First-principles data

Crystal, Space group, System, Functional, Result
kesterite-type ZnCu2SiTe4, -, "temperature: 600, bands: hse06, doping: 19", r²SCAN's bands fitted to HSE06's (with spin-orbit coupling), "band gap (+) or band overlap (−) of the band structure used, in HSE06 with SOC 1.23 eV"
PdSbSe, P213, "(100) surface, ending in SbSe over 2 Pd", DFT-r2SCAN, vacuum work function 4.89 eV
orthorhombic NiFe3Hf4, No. 47, -, r²SCAN with spin–orbit coupling, magnetic anisotropy energy density 0.92 MJ/m³; magnetic anisotropy energy (MAE) 0.24 meV per magnetic atom; spin magnetization μ₀M 0.18 T
Co8Pd, I4/mmm, -, DFT-r2SCAN, intensity reflection coefficient at 450 nm 61 %; intensity reflection coefficient at 550 nm 64 %; intensity reflection coefficient at 633 nm 65 %; intensity reflection coefficient at 650 nm 65 %